DFT results

Zr₄Au₃In (P4/mmm) by r²SCAN => real permittivity ε′ at 633 nm -1.1, imaginary part of the dielectric function at 633 nm 11
Y₅Te₅S₂ (C2/m) by r2SCAN+rVV10 => real permittivity ε′ at 633 nm 8.4, imaginary part of the dielectric function at 633 nm 1.4
Sr3SnN (Cmmm) by r2SCAN+rVV10 => real permittivity ε′ at 633 nm 10, imaginary part of the dielectric function at 633 nm 9.7
MgTiIrPt (F-43m) by r²SCAN => real permittivity ε′ at 633 nm -0.08, imaginary part of the dielectric function at 633 nm 17
LaNi₄Sn (Cmmm) by r²SCAN => real permittivity ε′ at 633 nm -9.3, imaginary part of the dielectric function at 633 nm 18
ZrTi₃Sb₂As₂ (P3m1) by r²SCAN => real permittivity ε′ at 633 nm 4.6, imaginary part of the dielectric function at 633 nm 19
V2Co9Pd (P4/mmm) by r²SCAN => real permittivity ε′ at 633 nm -7.7, imaginary part of the dielectric function at 633 nm 32
Co₅Ir (P-62m) by r²SCAN => real permittivity ε′ at 633 nm -4.9, imaginary part of the dielectric function at 633 nm 40
Sr3Cu2Zn4 (P-6m2) by r²SCAN => real permittivity ε′ at 633 nm -13, imaginary part of the dielectric function at 633 nm 8.2
Pd₄PtCu₃ (Immm) by r²SCAN => real permittivity ε′ at 633 nm -13, imaginary part of the dielectric function at 633 nm 18
Y2Pt3Al (P63/mmc) by r²SCAN => real permittivity ε′ at 633 nm -3.2, imaginary part of the dielectric function at 633 nm 20
Ag₄SeF₂ (Fdd2) by r²SCAN => real permittivity ε′ at 633 nm 5.9, imaginary part of the dielectric function at 633 nm 5.7
Sc₂NiP (Amm2) by r²SCAN => real permittivity ε′ at 633 nm 5.1, imaginary part of the dielectric function at 633 nm 20
SrCaAu₂Al₂ (P-3m1) by r²SCAN => real permittivity ε′ at 633 nm -14, imaginary part of the dielectric function at 633 nm 12
Mg₉InAl₂ (P4/mmm) by r²SCAN => real permittivity ε′ at 633 nm -28, imaginary part of the dielectric function at 633 nm 19
Ti₂Ir₃In (P4/mmm) by r²SCAN => real permittivity ε′ at 633 nm 11, imaginary part of the dielectric function at 633 nm 23
Y₂ScIn (P4/mmm) by r²SCAN => real permittivity ε′ at 633 nm -7.2, imaginary part of the dielectric function at 633 nm 16
Zr₃Ru₄In (R-3m) by r²SCAN => real permittivity ε′ at 633 nm 15, imaginary part of the dielectric function at 633 nm 19
Ti₃TaN₄ (Pm-3m) by r²SCAN => real permittivity ε′ at 633 nm -14, imaginary part of the dielectric function at 633 nm 2.6
Pt5AgZn4 (P4/mmm) by r²SCAN => real permittivity ε′ at 633 nm -6.0, imaginary part of the dielectric function at 633 nm 15
Mg₃RhIn₂ (Cmmm) by r²SCAN => real permittivity ε′ at 633 nm -17, imaginary part of the dielectric function at 633 nm 15
Cr₂MnCo (F-43m) by r²SCAN => real permittivity ε′ at 633 nm 13, imaginary part of the dielectric function at 633 nm 31
ZrPt₂Cu (Pmmn) by r²SCAN => real permittivity ε′ at 633 nm 5.1, imaginary part of the dielectric function at 633 nm 24
BaMg₃Rh₂ (P6/mmm) by r²SCAN => real permittivity ε′ at 633 nm 2.1, imaginary part of the dielectric function at 633 nm 10
CaPtAg (Imma) by r²SCAN => real permittivity ε′ at 633 nm -6.7, imaginary part of the dielectric function at 633 nm 13
LaAuGa (P-6m2) by r²SCAN => real permittivity ε′ at 633 nm -0.72, imaginary part of the dielectric function at 633 nm 17
Sr₄Ca₄Mg (I4/mmm) by r²SCAN => real permittivity ε′ at 633 nm -9.3, imaginary part of the dielectric function at 633 nm 5.1
In4Ga (P4/nbm) by r²SCAN => real permittivity ε′ at 633 nm -34, imaginary part of the dielectric function at 633 nm 23
La4SeBr5 (C2/m) by r2SCAN+rVV10 => real permittivity ε′ at 633 nm -1.2, imaginary part of the dielectric function at 633 nm 5.1
Y₂Mg₃Rh₂ (C2/m) by r²SCAN => real permittivity ε′ at 633 nm -4.3, imaginary part of the dielectric function at 633 nm 16
HfMnAl₂ (Cmcm) by r²SCAN => real permittivity ε′ at 633 nm 0.47, imaginary part of the dielectric function at 633 nm 24
CaPd₁₄Bi (P4/mmm) by r²SCAN => real permittivity ε′ at 633 nm -9.9, imaginary part of the dielectric function at 633 nm 18